First-principles data

## Cd₂PdSr₆ (P-62m, no. 189)
r²SCAN results
volume of the conventional unit cell (9 atoms): 343.2 Å³

## Mn2TeO6 (P42/mnm)
HSE results
volume of the conventional unit cell (Z = 2): 196.0 Å³

## ThSmPo₆ (Amm2, no. 38)
r2SCAN+D4 results
volume of the conventional unit cell: 555.7 Å³
number of formula units Z: 2

## HgZnSSe (P4/mmm)
PET-OMat-S (machine-learned potential) results
volume of the conventional unit cell: 83.04 Å³
number of atoms in the cell: 4

## AuPt₂Y₂ (P4/mbm, no. 127)
r²SCAN results
volume of the conventional unit cell: 212.2 Å³
number of atoms in the cell: 10
volume per atom: 21.22 Å³

## AlGeO3 (P-31m)
r2SCAN+rVV10 results
volume of the conventional unit cell: 115.8 Å³
number of formula units Z: 2
volume per atom: 11.58 Å³

## In₄N₃P (P3m1, no. 156)
HSE results
volume of the conventional unit cell: 141.3 Å³
number of atoms in the cell: 8

## La₃N₂S (C2/m, no. 12)
GGA-PBEsol results
volume of the conventional unit cell: 240.7 Å³
number of atoms in the cell: 12

## PbFe₃P₄O₁₄ (P2₁/c, no. 14)
r2SCAN+U results
volume of the conventional unit cell (44 atoms): 526.2 Å³

## Sn₂In (I4/mmm, no. 139)
vdW-DF3-opt1 results
volume of the conventional unit cell: 162.4 Å³
number of formula units Z: 2
volume per atom: 27.07 Å³

## TlZr₂O (P-3m1, no. 164)
r²SCAN results
volume of the conventional unit cell: 145.1 Å³
number of formula units Z: 2
volume per atom: 18.14 Å³

## PbCdTe2 (R-3m)
PET-OMat-S (machine-learned potential) results
volume of the conventional unit cell (hexagonal axes): 384.3 Å³
number of atoms in the cell: 12

## SnHf₃Se₈ (C2/m, no. 12)
PET-MAD-S 1.6 (machine-learned potential) results
volume of the conventional unit cell: 609.5 Å³
number of atoms in the cell: 24
volume per atom: 25.40 Å³

## CdSb8As (R3m)
r2SCAN+rVV10 results
volume of the conventional unit cell (hexagonal axes): 860.4 Å³
number of formula units Z: 3

## Cr₃Na₅O₆ (R-3m, no. 166)
r²SCAN results
volume of the conventional unit cell (hexagonal axes): 522.5 Å³
number of atoms in the cell: 42

## lanthanum scandate (LaScO₃) (P3m1, no. 156)
MACE-MPA-0 (machine-learned potential) results
volume of the conventional unit cell: 71.29 Å³
number of atoms in the cell: 5
volume per atom: 14.26 Å³

## Ni5InP (P4/mmm)
r²SCAN results
volume of the conventional unit cell: 84.91 Å³
number of atoms in the cell: 7

## SrBaS₂O₆ (R-3, no. 148)
DFT-LDA results
volume of the conventional unit cell (hexagonal axes): 469.9 Å³
number of atoms in the cell: 30

## MnCo (P4/mmm)
GGA-PBEsol results
volume of the conventional unit cell (2 atoms): 20.90 Å³

## Hg₄Se₃S (P-43m, no. 215)
GGA-PBEsol results
volume of the conventional unit cell (8 atoms): 224.9 Å³
volume per atom: 28.11 Å³

## Ni₃IrTi₃Si₅ (R3m, no. 160)
PET-OMat-S (machine-learned potential) results
volume of the conventional unit cell (hexagonal axes): 538.2 Å³
number of atoms in the cell: 36

## wurtzite gallium(III) phosphide
GGA-PBEsol results
volume of the conventional unit cell (Z = 2): 80.30 Å³
volume per atom: 20.08 Å³

## ZnHgMg₂TeSe₃ (Pmm2, no. 25)
GGA-PBEsol results
volume of the conventional unit cell (8 atoms): 219.2 Å³
volume per atom: 27.40 Å³

## pentaniobium trisilicide (Nb₅Si₃) (I4/mcm, no. 140)
r2SCAN0 results
volume of the conventional unit cell (Z = 4): 506.9 Å³
volume per atom: 15.84 Å³

## Cd₈SeTe₇ (Pmm2, no. 25)
PET-OMat-S+D3(BJ) (machine-learned potential) results
volume of the conventional unit cell: 542.5 Å³
number of formula units Z: 1

## Pt₄Sb₂Te₂Cl (P2/m, no. 10)
r²SCAN results
volume of the conventional unit cell: 244.3 Å³
number of formula units Z: 1

## MnTi₂Ba₃O₉ (P-3m1, no. 164)
GGA-PBEsol results
volume of the conventional unit cell (Z = 1): 182.8 Å³

## C₁₄H₄Te₁₂ (P-1, no. 2)
r2SCAN+D3(BJ) results
volume of the conventional unit cell (30 atoms): 625.9 Å³

## V₂CP₂ (C2/m, no. 12)
DFT-LDA results
volume of the conventional unit cell: 110.8 Å³
number of atoms in the cell: 10

## AgCaI₃ (C2/c, no. 15)
r²SCAN results
volume of the conventional unit cell: 1584 Å³
number of formula units Z: 8

## MoLaN₃ (R3c, no. 161)
r²SCAN results
volume of the conventional unit cell (hexagonal axes, 30 atoms): 393.9 Å³

## Sn₇Ge₄Si (P3m1, no. 156)
HSEsol+SOC results
volume of the conventional unit cell: 344.9 Å³
number of atoms in the cell: 12